DFT results

r2SCAN gives HgZnS2 (P-4m2) a square root of the per-axis mean-square displacement (MSD) of Hg at 298 K of 0.156 Å, a square root of the per-axis mean-square displacement (MSD) of Zn at 298 K of 0.118 Å and a square root of the per-axis mean-square displacement (MSD) of S at 298 K of 0.109 Å.
r2SCAN predicts that intermetallic CuAl (C2/m, monoclinic) has a square root of the per-axis mean-square displacement (MSD) of Cu at 298 K of 0.089 Å and a square root of the per-axis mean-square displacement (MSD) of Al at 298 K of 0.079 Å.
r2SCAN gives intermetallic WRu7 (P-6m2, hexagonal) a square root of the per-axis mean-square displacement (MSD) of W at 298 K of 0.049 Å and a square root of the per-axis mean-square displacement (MSD) of Ru at 298 K of 0.049 Å.
r2SCAN predicts that Gd3Sb5O12 (I-43m) has a square root of the per-axis mean-square displacement (MSD) of Gd at 298 K of 0.080 Å, a square root of the per-axis mean-square displacement (MSD) of Sb at 298 K of 0.078 Å and a square root of the per-axis mean-square displacement (MSD) of O at 298 K of 0.095 Å.
r2SCAN predicts that calcium scandium gallium sulfide (CaScGaS4) (Imma, orthorhombic) has a square root of the per-axis mean-square displacement (MSD) of Ca at 298 K of 0.096 Å, a square root of the per-axis mean-square displacement (MSD) of Sc at 298 K of 0.091 Å, a square root of the per-axis mean-square displacement (MSD) of Ga at 298 K of 0.086 Å and a square root of the per-axis mean-square displacement (MSD) of S at 298 K of 0.091 Å.
r2SCAN+U+rVV10 gives cesium vanadium chloride (Cs3V2Cl9) (P6_3/mmc, hexagonal) a square root of the per-axis mean-square displacement (MSD) of Cs at 298 K of 0.156 Å, a square root of the per-axis mean-square displacement (MSD) of V at 298 K of 0.129 Å and a square root of the per-axis mean-square displacement (MSD) of Cl at 298 K of 0.150 Å.
r2SCAN+U predicts that phosphosiderite (FePO4·2H2O) has a square root of the per-axis mean-square displacement (MSD) of Fe at 298 K of 0.077 Å, a square root of the per-axis mean-square displacement (MSD) of H at 298 K of 0.169 Å, a square root of the per-axis mean-square displacement (MSD) of P at 298 K of 0.072 Å and a square root of the per-axis mean-square displacement (MSD) of O at 298 K of 0.107 Å.
r2SCAN+rVV10 gives PuBr3-type DyCl3 a square root of the per-axis mean-square displacement (MSD) of Dy at 298 K of 0.103 Å and a square root of the per-axis mean-square displacement (MSD) of Cl at 298 K of 0.111 Å.
r2SCAN predicts that MgTa2O6 (P42/mnm) has a square root of the per-axis mean-square displacement (MSD) of Mg at 298 K of 0.074 Å, a square root of the per-axis mean-square displacement (MSD) of Ta at 298 K of 0.077 Å and a square root of the per-axis mean-square displacement (MSD) of O at 298 K of 0.073 Å.
r2SCAN+rVV10 gives silver tantalum telluride (Ag3TaTe4) (P-43m, cubic) a square root of the per-axis mean-square displacement (MSD) of Ag at 298 K of 0.167 Å, a square root of the per-axis mean-square displacement (MSD) of Ta at 298 K of 0.114 Å and a square root of the per-axis mean-square displacement (MSD) of Te at 298 K of 0.144 Å.
r2SCAN+rVV10 predicts that WSeS (P-3m1, trigonal) has a square root of the per-axis mean-square displacement (MSD) of W at 298 K of 0.063 Å, a square root of the per-axis mean-square displacement (MSD) of Se at 298 K of 0.072 Å and a square root of the per-axis mean-square displacement (MSD) of S at 298 K of 0.073 Å.
r2SCAN+U gives magnesium manganese titanium oxide (MgMnTi2O6) (R3, rhombohedral) a square root of the per-axis mean-square displacement (MSD) of Mg at 298 K of 0.073 Å, a square root of the per-axis mean-square displacement (MSD) of Mn at 298 K of 0.074 Å, a square root of the per-axis mean-square displacement (MSD) of Ti at 298 K of 0.062 Å and a square root of the per-axis mean-square displacement (MSD) of O at 298 K of 0.073 Å.
r2SCAN predicts that potassium palladium zirconium fluoride (KPdZrF7) (Pnna, orthorhombic) has a square root of the per-axis mean-square displacement (MSD) of K at 298 K of 0.151 Å, a square root of the per-axis mean-square displacement (MSD) of Pd at 298 K of 0.094 Å, a square root of the per-axis mean-square displacement (MSD) of Zr at 298 K of 0.089 Å and a square root of the per-axis mean-square displacement (MSD) of F at 298 K of 0.139 Å.
r2SCAN+rVV10 gives GeSb2Se4 (R3m, rhombohedral) a square root of the per-axis mean-square displacement (MSD) of Ge at 298 K of 0.120 Å, a square root of the per-axis mean-square displacement (MSD) of Sb at 298 K of 0.124 Å and a square root of the per-axis mean-square displacement (MSD) of Se at 298 K of 0.111 Å.
r2SCAN predicts that potassium silicide (KSi) (P-43n, cubic) has a square root of the per-axis mean-square displacement (MSD) of K at 298 K of 0.169 Å and a square root of the per-axis mean-square displacement (MSD) of Si at 298 K of 0.143 Å.
r2SCAN predicts that strontium magnesium fluoride (SrMg2F6) (P-31m, trigonal) has a square root of the per-axis mean-square displacement (MSD) of Sr at 298 K of 0.094 Å, a square root of the per-axis mean-square displacement (MSD) of Mg at 298 K of 0.091 Å and a square root of the per-axis mean-square displacement (MSD) of F at 298 K of 0.116 Å.